Computed values

Compound & Symmetry & Functional & Bulk modulus B [GPa] \\
\hline
triclinic Co1 O14 S2 Tb2 Te2 & P-1 & r2SCAN+U & 50 \\